Calculated properties

Task: estimate the LDA result for the yttrium indium nitride Y$_2$InN$_3$ (P$\bar{3}$m1).
Answer: unit cell volume 161.0 Å³ and number of atoms in the cell 12

Q: What does r²SCAN+rVV10 give for CuNi(CN2)2 (P21/c)?
A: The unit cell volume is 158.4 Å³ and the number of atoms in the cell is 16.

Q: What does r²SCAN give for the zirconium lead carbide Zr$_3$PbC (Cmcm)?
A: The conventional cell volume (20 atoms) is 391.0 Å³.

Task: estimate the PBEsol result for Sc3InB2N6 (C2).
Answer: unit-cell volume 298.1 Å³, number of atoms in the cell 24 and volume per atom 12.42 Å³

Q: What does r²SCAN give for KMgCl$_3$·6H$_2$O (C2/c)?
A: The conventional cell volume is 1155 Å³, the number of atoms in the cell is 92 and the volume per atom is 12.55 Å³.

Task: estimate the r²SCAN+rVV10 result for the cesium calcium chloride Cs$_4$Ca$_3$Cl$_{10}$ (I4/mmm).
Answer: conventional cell volume (Z = 2) 1103 Å³ and volume per atom 32.45 Å³

Q: What does r²SCAN give for the lanthanum palladium phosphide LaPd$_2$P$_2$ (P4/nmm)?
A: The volume of the unit cell (10 atoms) is 180.3 Å³.

Task: estimate the SevenNet-l3i5 (machine-learned potential) result for IrPtSi2 (Pmn21).
Answer: unit cell volume (8 atoms) 120.0 Å³

Q: What does PET-OMAD-S (machine-learned potential) give for ordered Hf$_{0.5}$Ti$_{0.5}$N (P6$_3$/mmc)?
A: The conventional cell volume is 83.47 Å³ and the number of atoms in the cell is 8.

Q: What does r²SCAN give for the lithium manganese platinum oxide Li$_2$MnPtO$_6$ (C2)?
A: The conventional cell volume (20 atoms) is 208.4 Å³ and the volume per atom is 10.42 Å³.

Q: What does r²SCAN give for ZnSr$_2$O$_2$I$_2$ (C2/m)?
A: The unit-cell volume (Z = 2) is 351.5 Å³.

Q: What does r²SCAN give for trigonal BaSi2 (P-3m1)?
A: The volume of the conventional unit cell (3 atoms) is 76.67 Å³ and the volume per atom is 25.56 Å³.

Q: What does SevenNet-0 (machine-learned potential) give for intermetallic Ca$_2$LaIr (Cmcm)?
A: The unit cell volume is 507.1 Å³, the number of formula units Z is 4 and the volume per atom is 31.70 Å³.

Task: estimate the r²SCAN result for intermetallic SrCu$_2$ (C2/m).
Answer: conventional cell volume (Z = 4) 258.5 Å³

Q: What does rVV10 give for GeSb$_2$Te$_4$ (R3m)?
A: The unit cell volume (hexagonal axes) is 688.0 Å³ and the number of formula units Z is 3.

Q: What does r²SCAN give for Au$_3$AgCsRbP$_2$ (Cm)?
A: The cell volume V is 524.8 Å³ and the number of formula units Z is 2.

Q: What does PBEsol give for In4Cu4Bi3Sb (P-43m)?
A: The unit cell volume is 273.1 Å³, the number of formula units Z is 1 and the volume per atom is 22.76 Å³.

Q: What does SevenNet-0 (machine-learned potential) give for the barium tin nitride BaSnN$_2$ (P4/nmm)?
A: The unit cell volume (Z = 2) is 148.0 Å³.

Task: estimate the r²SCAN+rVV10 result for In$_8$P$_4$As$_3$Sb (P3m1).
Answer: volume of the unit cell 440.8 Å³, number of formula units Z 1 and volume per atom 27.55 Å³

Task: estimate the r²SCAN result for GdBiTe (P4/nmm).
Answer: cell volume V 182.4 Å³, number of formula units Z 2 and volume per atom 30.40 Å³

Task: estimate the r²SCAN result for double perovskite CdSr$_2$TeO$_6$.
Answer: cell volume V (Z = 2) 275.4 Å³

Task: estimate the PBE+D3(BJ) result for SnZrS$_3$Se (P3m1).
Answer: unit-cell volume (Z = 1) 137.4 Å³

Task: estimate the PET-MAD-S 1.6 (machine-learned potential) result for the aluminum gallium arsenide AlGa$_3$As$_4$ (P$\bar{4}$m2).
Answer: volume of the conventional unit cell 182.8 Å³ and number of formula units Z 1

Q: What does LDA give for Cu2CdSnTe4 (I-42m)?
A: The volume of the conventional unit cell is 458.6 Å³ and the number of formula units Z is 2.